[DFT (r2SCAN)] A-site-ordered perovskite CaCu3Ru4O12: phonon free energy at 50 K = 65 meV atom⁻¹, phonon free energy at 100 K = 64 meV atom⁻¹, phonon free energy at 200 K = 57 meV atom⁻¹, phonon free energy at 298 K = 41 meV atom⁻¹, phonon free energy at 600 K = -42 meV atom⁻¹, phonon free energy at 1000 K = -208 meV atom⁻¹
[DFT (r2SCAN)] orthorhombic Ge2 Ho1 Ni1 (010) (Cmcm, orthorhombic), terminated by Ge over Ho: perpendicular relaxation of the outermost germanium atoms away from the slab's central plane = -0.08 Å
[r2SCAN+U] triclinic Li6 Np2 O7 (P-1, triclinic): net magnetic moment μ = 0.0 μB/atom
[r2SCAN+rVV10] orthorhombic Se2 Te1 (Cmmm, orthorhombic): C_abs/V of a small sphere in water (400–700 nm) = 17 μm²/μm³, C_abs/V of a small sphere in water (700–1350 nm) = 2.1 μm²/μm³